Q: What does r2SCAN give for Ba1 Br1 F5 Pb2 in P4/nmm, no. 129?
A: The 298 K rms displacement ⟨u_c²⟩^(1/2) of barium atoms is 0.107 Å, the rms displacement of Ba perpendicular to c at 298 K is 0.116 Å, the 298 K rms displacement ⟨u_c²⟩^(1/2) of lead atoms is 0.106 Å, the rms displacement of Pb perpendicular to c at 298 K is 0.107 Å, the 298 K rms displacement ⟨u_c²⟩^(1/2) of bromine atoms is 0.163 Å and the rms displacement of Br perpendicular to c at 298 K is 0.151 Å.

Task: estimate the r2SCAN+rVV10 result for S3 Se1 Sn1 Zr1 in Pmn2₁, no. 31.
Answer: Se a-axis RMS displacement at 298 K 0.106 Å, √⟨u_b²⟩ of Se at 298 K 0.110 Å, 298 K rms displacement ⟨u_c²⟩^(1/2) of selenium atoms 0.121 Å, S a-axis RMS displacement at 298 K 0.102 Å, √⟨u_b²⟩ of S at 298 K 0.111 Å and 298 K rms displacement ⟨u_c²⟩^(1/2) of sulfur atoms 0.122 Å

Task: estimate the r2SCAN+rVV10 result for Ag6 S8 Ta1 V1 in P4̄m2, no. 115.
Answer: 298 K rms displacement ⟨u_c²⟩^(1/2) of silver atoms 0.194 Å, rms displacement of Ag perpendicular to c at 298 K 0.194 Å, 298 K rms displacement ⟨u_c²⟩^(1/2) of tantalum atoms 0.111 Å, rms displacement of Ta perpendicular to c at 298 K 0.114 Å, 298 K rms displacement ⟨u_c²⟩^(1/2) of vanadium atoms 0.114 Å and rms displacement of V perpendicular to c at 298 K 0.113 Å

Q: What does r2SCAN+U give for BiMnSbO6 in P-31c?
A: The 298 K rms displacement ⟨u_c²⟩^(1/2) of bismuth atoms is 0.074 Å, the rms displacement of Bi perpendicular to c at 298 K is 0.078 Å, the 298 K rms displacement ⟨u_c²⟩^(1/2) of manganese atoms is 0.069 Å, the rms displacement of Mn perpendicular to c at 298 K is 0.056 Å, the 298 K rms displacement ⟨u_c²⟩^(1/2) of antimony atoms is 0.070 Å and the rms displacement of Sb perpendicular to c at 298 K is 0.055 Å.

Task: estimate the r2SCAN+U result for BaMo2O2(P2O7)2 in P21/c.
Answer: Ba a-axis RMS displacement at 298 K 0.088 Å, √⟨u_b²⟩ of Ba at 298 K 0.196 Å, 298 K rms displacement ⟨u_c²⟩^(1/2) of barium atoms 0.109 Å, Mo a-axis RMS displacement at 298 K 0.067 Å, √⟨u_b²⟩ of Mo at 298 K 0.067 Å and 298 K rms displacement ⟨u_c²⟩^(1/2) of molybdenum atoms 0.082 Å

Task: estimate the r2SCAN result for Ba1 Si1 Sr1 in Pnma, no. 62.
Answer: Ba a-axis RMS displacement at 298 K 0.156 Å, √⟨u_b²⟩ of Ba at 298 K 0.121 Å, 298 K rms displacement ⟨u_c²⟩^(1/2) of barium atoms 0.121 Å, Sr a-axis RMS displacement at 298 K 0.133 Å, √⟨u_b²⟩ of Sr at 298 K 0.164 Å and 298 K rms displacement ⟨u_c²⟩^(1/2) of strontium atoms 0.144 Å

Q: What does r2SCAN give for O7 Sb1 Tb3 in Cmcm, no. 63?
A: The O a-axis RMS displacement at 298 K is 0.093 Å, the √⟨u_b²⟩ of O at 298 K is 0.082 Å and the 298 K rms displacement ⟨u_c²⟩^(1/2) of oxygen atoms is 0.074 Å.

Task: estimate the r2SCAN+rVV10 result for Cl5 Cs1 Sr2 in Immm, no. 71.
Answer: Cl a-axis RMS displacement at 298 K 0.153 Å, √⟨u_b²⟩ of Cl at 298 K 0.138 Å and 298 K rms displacement ⟨u_c²⟩^(1/2) of chlorine atoms 0.132 Å

Q: What does r2SCAN+rVV10 give for BaSbBr in P21/m?
A: The Br a-axis RMS displacement at 298 K is 0.119 Å, the √⟨u_b²⟩ of Br at 298 K is 0.117 Å and the 298 K rms displacement ⟨u_c²⟩^(1/2) of bromine atoms is 0.123 Å.

Task: estimate the r2SCAN+U result for As2 Cu1 Fe2 H2 O10 in P1̄, no. 2.
Answer: H a-axis RMS displacement at 298 K 0.124 Å, √⟨u_b²⟩ of H at 298 K 0.200 Å, 298 K rms displacement ⟨u_c²⟩^(1/2) of hydrogen atoms 0.154 Å, As a-axis RMS displacement at 298 K 0.072 Å, √⟨u_b²⟩ of As at 298 K 0.073 Å and 298 K rms displacement ⟨u_c²⟩^(1/2) of arsenic atoms 0.074 Å

Task: estimate the r2SCAN result for Al4 Ba1 O7 in Pmn2₁, no. 31.
Answer: O a-axis RMS displacement at 298 K 0.091 Å, √⟨u_b²⟩ of O at 298 K 0.105 Å and 298 K rms displacement ⟨u_c²⟩^(1/2) of oxygen atoms 0.098 Å

Task: estimate the r2SCAN result for Bi1 O6 Sb1 Ti1 in P312, no. 149.
Answer: 298 K rms displacement ⟨u_c²⟩^(1/2) of bismuth atoms 0.085 Å, rms displacement of Bi perpendicular to c at 298 K 0.092 Å, 298 K rms displacement ⟨u_c²⟩^(1/2) of titanium atoms 0.096 Å, rms displacement of Ti perpendicular to c at 298 K 0.066 Å, 298 K rms displacement ⟨u_c²⟩^(1/2) of antimony atoms 0.073 Å and rms displacement of Sb perpendicular to c at 298 K 0.060 Å

Q: What does r2SCAN give for La2(CN2)3 in C2/m?
A: The La a-axis RMS displacement at 298 K is 0.083 Å, the √⟨u_b²⟩ of La at 298 K is 0.082 Å, the 298 K rms displacement ⟨u_c²⟩^(1/2) of lanthanum atoms is 0.080 Å, the C a-axis RMS displacement at 298 K is 0.099 Å, the √⟨u_b²⟩ of C at 298 K is 0.109 Å and the 298 K rms displacement ⟨u_c²⟩^(1/2) of carbon atoms is 0.079 Å.

Q: What does r2SCAN give for Ga1 Ho3 S6 in Cmc2₁, no. 36?
A: The S a-axis RMS displacement at 298 K is 0.088 Å, the √⟨u_b²⟩ of S at 298 K is 0.091 Å and the 298 K rms displacement ⟨u_c²⟩^(1/2) of sulfur atoms is 0.089 Å.

Task: estimate the r2SCAN+rVV10 result for SrCaMgBi2 in Cmc21.
Answer: Mg a-axis RMS displacement at 298 K 0.106 Å, √⟨u_b²⟩ of Mg at 298 K 0.116 Å, 298 K rms displacement ⟨u_c²⟩^(1/2) of magnesium atoms 0.131 Å, Bi a-axis RMS displacement at 298 K 0.093 Å, √⟨u_b²⟩ of Bi at 298 K 0.105 Å and 298 K rms displacement ⟨u_c²⟩^(1/2) of bismuth atoms 0.122 Å

Q: What does r2SCAN+rVV10 give for I5 K1 Tl4 in Immm, no. 71?
A: The I a-axis RMS displacement at 298 K is 0.178 Å, the √⟨u_b²⟩ of I at 298 K is 0.196 Å and the 298 K rms displacement ⟨u_c²⟩^(1/2) of iodine atoms is 0.183 Å.